Calculated properties

r2SCAN gives LiAgGa2 in Fm-3m a V/N of 16.1 Å³ per atom.
PBEsol gives Y2Si in R-3m a V/N of 28.6 Å³ per atom.